| formula | space group | method | unit-cell volume [Å³] | number of formula units Z |
|---|---|---|---|---|
| Mg2STe | P3m1 | PET-MAD-S 1.6 (machine-learned potential) | 222.3 | 2 |